Calculated properties

* CaCuAl3 (space group I4mm): r²SCAN unscreened plasma energy of free electrons 5.99 eV, least unscreened plasma energy over polarisations 5.94 eV, lowest plasmon 13.31 eV, sunlight absorbed by an opaque piece 38 %, daylight through a 10 nm film 22 %, width of hyperbolic range 0.00 eV
* ytterbium arsenide (space group Fm3̄m, cubic): r²SCAN unscreened plasma energy of free electrons 3.50 eV, sunlight absorbed by an opaque piece 55 %, daylight through a 10 nm film 55 %, mean interband ε2 from 800 to 2500 nm 16
* RuPd₈ (space group I4/mmm, tetragonal): r²SCAN unscreened plasma energy of free electrons 5.74 eV, lowest plasmon 7.92 eV, plasmonic quality −ε1/ε2 at 633 nm 0.75, sunlight absorbed by an opaque piece 26 %, daylight through a 10 nm film 17 %, width of hyperbolic range 0.00 eV
* LaPdAlN (space group P4/nmm): r²SCAN unscreened plasma energy of free electrons 4.46 eV, lowest plasmon 10.95 eV, sunlight absorbed by an opaque piece 54 %, daylight through a 10 nm film 58 %, width of hyperbolic range 0.00 eV, mean interband ε2 from 800 to 2500 nm 8.6
* BaPd₂As₂ (space group I4/mmm, tetragonal): r²SCAN unscreened plasma energy of free electrons 4.12 eV, least unscreened plasma energy over polarisations 2.41 eV, lowest plasmon 12.78 eV, plasmonic quality −ε1/ε2 at 633 nm 0.03, sunlight absorbed by an opaque piece 47 %, daylight through a 10 nm film 42 %
* Nb4SiC2S (space group P-6m2): r²SCAN unscreened plasma energy of free electrons 4.55 eV, least unscreened plasma energy over polarisations 4.24 eV, lowest plasmon 21.81 eV, plasmonic quality −ε1/ε2 at 633 nm 0.26, sunlight absorbed by an opaque piece 39 %, daylight through a 10 nm film 25 %
* MoPt₆Zn (space group P4/mmm, tetragonal): r²SCAN unscreened plasma energy of free electrons 3.21 eV, least unscreened plasma energy over polarisations 2.82 eV, plasmonic quality −ε1/ε2 at 633 nm 0.02, sunlight absorbed by an opaque piece 33 %, daylight through a 10 nm film 9 %, width of hyperbolic range 0.00 eV
* Ca₅PdAu₄ (space group P4/mmm, tetragonal): r²SCAN unscreened plasma energy of free electrons 6.09 eV, least unscreened plasma energy over polarisations 5.89 eV, lowest plasmon 10.70 eV, plasmonic quality −ε1/ε2 at 633 nm 0.84, sunlight absorbed by an opaque piece 31 %, daylight through a 10 nm film 48 %
* DyCu3Mn4O12 (space group Im-3): r2SCAN+U unscreened plasma energy of free electrons 2.06 eV, sunlight absorbed by an opaque piece 75 %, daylight through a 10 nm film 67 %, mean interband ε2 from 800 to 2500 nm 1.9
* Au2Zn3Sn2 (space group P63/mmc): r²SCAN unscreened plasma energy of free electrons 5.75 eV, least unscreened plasma energy over polarisations 5.64 eV, lowest plasmon 13.47 eV, plasmonic quality −ε1/ε2 at 633 nm 0.46, sunlight absorbed by an opaque piece 28 %, daylight through a 10 nm film 14 %
* SrBi3 (space group Pm-3m): r2SCAN+rVV10 unscreened plasma energy of free electrons 6.68 eV, lowest plasmon 12.62 eV, plasmonic quality −ε1/ε2 at 633 nm 1.2, sunlight absorbed by an opaque piece 23 %, daylight through a 10 nm film 23 %, mean interband ε2 from 800 to 2500 nm 46
* LaAu₂ (space group I4₁/amd, tetragonal): r²SCAN unscreened plasma energy of free electrons 3.79 eV, least unscreened plasma energy over polarisations 3.43 eV, lowest plasmon 11.08 eV, plasmonic quality −ε1/ε2 at 633 nm 0.20, sunlight absorbed by an opaque piece 42 %, daylight through a 10 nm film 35 %
* Ta₂NbAu (space group Cmmm, orthorhombic): r²SCAN unscreened plasma energy of free electrons 5.53 eV, least unscreened plasma energy over polarisations 4.22 eV, lowest plasmon 15.54 eV, plasmonic quality −ε1/ε2 at 633 nm 0.54, sunlight absorbed by an opaque piece 34 %, daylight through a 10 nm film 24 %
* LaYS₂ (space group R3m, rhombohedral): r²SCAN unscreened plasma energy of free electrons 2.25 eV, least unscreened plasma energy over polarisations 1.72 eV, lowest plasmon 14.54 eV, interband onset 0.35 eV, plasmonic quality −ε1/ε2 at 633 nm 1.0, sunlight absorbed by an opaque piece 47 %
* Ca₂RhSnGe (space group C2/m, monoclinic): r²SCAN unscreened plasma energy of free electrons 3.19 eV, least unscreened plasma energy over polarisations 2.36 eV, lowest plasmon 12.87 eV, sunlight absorbed by an opaque piece 48 %, daylight through a 10 nm film 34 %, width of hyperbolic range 0.00 eV
* MgIrIn₂ (space group Cmcm, orthorhombic): r²SCAN unscreened plasma energy of free electrons 4.82 eV, least unscreened plasma energy over polarisations 2.93 eV, lowest plasmon 13.16 eV, plasmonic quality −ε1/ε2 at 633 nm 0.20, sunlight absorbed by an opaque piece 39 %, daylight through a 10 nm film 31 %
* Zr₅Bi₃P (space group P6₃/mcm, hexagonal): r²SCAN unscreened plasma energy of free electrons 2.57 eV, least unscreened plasma energy over polarisations 2.14 eV, lowest plasmon 17.38 eV, sunlight absorbed by an opaque piece 44 %, daylight through a 10 nm film 22 %, width of hyperbolic range 0.00 eV
* SrPdCuGa₂ (space group P4/nmm, tetragonal): r²SCAN unscreened plasma energy of free electrons 5.10 eV, least unscreened plasma energy over polarisations 4.22 eV, lowest plasmon 11.95 eV, plasmonic quality −ε1/ε2 at 633 nm 1.2, sunlight absorbed by an opaque piece 29 %, daylight through a 10 nm film 36 %
* ScIr₂Ga (space group P4/mmm, tetragonal): r²SCAN unscreened plasma energy of free electrons 3.68 eV, least unscreened plasma energy over polarisations 0.99 eV, lowest plasmon 13.52 eV, sunlight absorbed by an opaque piece 47 %, daylight through a 10 nm film 19 %, width of hyperbolic range 0.21 eV
* Mg₂CuN (space group Cmcm, orthorhombic): r²SCAN unscreened plasma energy of free electrons 4.14 eV, least unscreened plasma energy over polarisations 1.60 eV, lowest plasmon 11.43 eV, sunlight absorbed by an opaque piece 42 %, daylight through a 10 nm film 39 %, width of hyperbolic range 1.51 eV
* GdRu₂SiC (space group Cmcm, orthorhombic): r²SCAN unscreened plasma energy of free electrons 3.19 eV, least unscreened plasma energy over polarisations 2.60 eV, lowest plasmon 18.59 eV, sunlight absorbed by an opaque piece 47 %, daylight through a 10 nm film 26 %, width of hyperbolic range 0.00 eV
* RuBr3 (space group P63/mcm): r2SCAN+rVV10 unscreened plasma energy of free electrons 1.97 eV, least unscreened plasma energy over polarisations 0.88 eV, lowest plasmon 1.25 eV, width of clear window above plasmon 0.59 eV, sunlight absorbed by an opaque piece 74 %, daylight through a 10 nm film 59 %
* hexagonal manganese antimonide: r²SCAN unscreened plasma energy of free electrons 4.98 eV, least unscreened plasma energy over polarisations 4.87 eV, lowest plasmon 16.21 eV, plasmonic quality −ε1/ε2 at 633 nm 0.35, sunlight absorbed by an opaque piece 38 %, daylight through a 10 nm film 32 %
* Pt₂CuGe (space group Cmcm, orthorhombic): r²SCAN unscreened plasma energy of free electrons 6.32 eV, least unscreened plasma energy over polarisations 5.52 eV, lowest plasmon 14.67 eV, plasmonic quality −ε1/ε2 at 633 nm 0.35, sunlight absorbed by an opaque piece 35 %, daylight through a 10 nm film 27 %
* TiV₂Re₃ (space group P4/mmm, tetragonal): r²SCAN unscreened plasma energy of free electrons 5.96 eV, least unscreened plasma energy over polarisations 5.72 eV, lowest plasmon 12.69 eV, sunlight absorbed by an opaque piece 39 %, daylight through a 10 nm film 18 %, width of hyperbolic range 0.00 eV
* Rh2InAl (space group P4/mmm): r²SCAN unscreened plasma energy of free electrons 5.31 eV, least unscreened plasma energy over polarisations 4.95 eV, lowest plasmon 17.80 eV, sunlight absorbed by an opaque piece 44 %, daylight through a 10 nm film 31 %, width of hyperbolic range 0.00 eV
* SnBi3 (space group Pmm2): r2SCAN+rVV10 unscreened plasma energy of free electrons 6.21 eV, least unscreened plasma energy over polarisations 4.28 eV, lowest plasmon 4.95 eV, width of clear window above plasmon 0.00 eV, plasmonic quality −ε1/ε2 at 633 nm 1.2, sunlight absorbed by an opaque piece 18 %
* La₃Pd₂Au (space group R3̄c, rhombohedral): r²SCAN unscreened plasma energy of free electrons 2.61 eV, least unscreened plasma energy over polarisations 2.30 eV, lowest plasmon 10.93 eV, plasmonic quality −ε1/ε2 at 633 nm 0.59, sunlight absorbed by an opaque piece 42 %, daylight through a 10 nm film 37 %
* Sc₃Ru₃Ge₂P (space group P6̄2m, hexagonal): r²SCAN unscreened plasma energy of free electrons 3.95 eV, least unscreened plasma energy over polarisations 1.00 eV, lowest plasmon 19.02 eV, sunlight absorbed by an opaque piece 47 %, daylight through a 10 nm film 24 %, width of hyperbolic range 0.70 eV
* SrRh6As4 (space group P-6m2): r²SCAN unscreened plasma energy of free electrons 3.02 eV, sunlight absorbed by an opaque piece 47 %, daylight through a 10 nm film 20 %, mean interband ε2 from 800 to 2500 nm 26
* Mn₂Fe₄Al₂C (space group P4/mmm, tetragonal): r²SCAN unscreened plasma energy of free electrons 4.08 eV, least unscreened plasma energy over polarisations 3.44 eV, lowest plasmon 17.40 eV, plasmonic quality −ε1/ε2 at 633 nm 0.09, sunlight absorbed by an opaque piece 44 %, daylight through a 10 nm film 25 %
* Sc5ZrRh6 (space group Cmmm): r²SCAN unscreened plasma energy of free electrons 4.54 eV, least unscreened plasma energy over polarisations 4.30 eV, lowest plasmon 11.18 eV, plasmonic quality −ε1/ε2 at 633 nm 0.38, sunlight absorbed by an opaque piece 44 %, daylight through a 10 nm film 44 %